Crystal; Space group; Theory; Remark; Result
Hf4FeCoP2 (hafnium iron cobalt phosphide); Pm; r2SCAN meta-GGA; -; cell volume (8 atoms) 130.0 Å³
tritin tetroxide; P2_1/c; r2SCAN+rVV10; -; "cell volume 226.0 Å³; number of atoms in the cell 14"
TiNiCuAl intermetallic; F-43m; r2SCAN meta-GGA; -; conventional cell volume (Z = 4) 206.3 Å³
tetragonal barium peroxide; I4/mmm; LAK; -; unit cell volume (6 atoms) 102.8 Å³
Na4WO5 (sodium tungsten oxide); I4; HSE06 hybrid DFT; -; conventional cell volume (Z = 2) 255.4 Å³
YRu intermetallic; Pm-3m; r2SCAN+SOC; -; "unit cell volume 39.05 Å³; number of atoms in the cell 2"
YbNi2As2; Fmmm; r2SCAN meta-GGA; -; "unit-cell volume 317.8 Å³; number of atoms in the cell 20"
Ca2CuGa intermetallic; Fm-3m; PET-OMat-S (machine-learned potential); -; unit cell volume (Z = 4) 377.8 Å³
Pb6Mg2Ge11O30; R-3; r2SCAN+rVV10; -; "conventional cell volume (hexagonal axes) 2015 Å³; number of atoms in the cell 147"
Pd8Si2S; C2/m; r2SCAN meta-GGA; -; "cell volume V 321.5 Å³; number of atoms in the cell 22"
PbSiC2; P-4m2; optB88-vdW; -; "cell volume 56.48 Å³; number of atoms in the cell 4"
Ti3TaSi8; C222; optB86b-vdW; -; "unit cell volume 341.0 Å³; number of formula units Z 2; volume per atom 14.21 Å³"
Na2CdSTe; P3m1; r2SCAN meta-GGA; -; "cell volume V (5 atoms) 131.8 Å³; volume per atom 26.37 Å³"
LiAgPo; F-43m; r2SCAN+rVV10; -; unit cell volume (Z = 4) 307.7 Å³
tungsten(VI) oxide; P4/nmm; rev-vdW-DF2; -; unit cell volume (8 atoms) 113.2 Å³
GaAlN2 (gallium aluminum nitride); P-6m2; PET-OMat-S (machine-learned potential); -; "cell volume V 42.98 Å³; number of formula units Z 1"
Pb5S3Te2; I-4m2; GGA-PBE; -; "unit-cell volume 821.8 Å³; number of atoms in the cell 20; volume per atom 41.09 Å³"
Sn7Si4C3; R3m; PET-OMat-S (machine-learned potential); -; "unit cell volume (hexagonal axes) 935.7 Å³; number of formula units Z 3"
MgTaN2 (magnesium tantalum nitride); P4/mmm; rMS-RPBEl; -; "unit cell volume 41.05 Å³; number of formula units Z 1"
RbCuTiN2 (rubidium copper titanium nitride); P-4m2; PET-OMat-S+D3(BJ) (machine-learned potential); -; cell volume V (5 atoms) 81.88 Å³
Ta2Pd; P4/nmm; PET-MAD-S 1.6 (machine-learned potential); -; "cell volume V 101.8 Å³; number of atoms in the cell 6; volume per atom 16.97 Å³"
TiN; P-62m; GGA-PBEsol; -; "volume of the conventional unit cell 61.52 Å³; number of formula units Z 3; volume per atom 10.25 Å³"
Mg2MnRh5B2 (magnesium manganese rhodium boride); P4/mbm; r2SCAN meta-GGA; -; unit-cell volume (20 atoms) 256.8 Å³
Sc2Zr6AsP3; Amm2; PET-OMAD-S (machine-learned potential); -; "volume of the conventional unit cell 440.0 Å³; number of atoms in the cell 24"
InGaSb2 (indium gallium antimonide); P3m1; PET-MAD-S 1.6 (machine-learned potential); -; unit cell volume (4 atoms) 128.0 Å³
sulfur; Cmcm; rVV10; doubtful: it relaxed to a cell whose proportions differ from the given one's by over 8%; "cell volume V 193.0 Å³; number of atoms in the cell 8"
NaNbWO6; P-421m; HSE06 hybrid DFT; -; "cell volume 223.8 Å³; number of formula units Z 2"
Cs3Tb2US6 (cesium terbium uranium sulfide); C2/m; r2SCAN+rVV10; -; "cell volume 705.6 Å³; number of atoms in the cell 24; volume per atom 29.40 Å³"
TaNiP (tantalum nickel phosphide); Pnma; PET-MAD-S 1.6 (machine-learned potential); -; "conventional cell volume 152.8 Å³; number of atoms in the cell 12"
CdHg2MnS4 (cadmium mercury manganese sulfide); Cm; HSE06 hybrid DFT; not the ground state; unit cell volume (Z = 2) 398.8 Å³
Y4Fe3C5; C2/m; r2SCAN meta-GGA; -; "volume of the conventional unit cell (Z = 2) 364.6 Å³; volume per atom 15.19 Å³"
Zr3Ge3N8; Imm2; r2SCAN+D3(BJ)-ATM; -; conventional cell volume (Z = 2) 340.4 Å³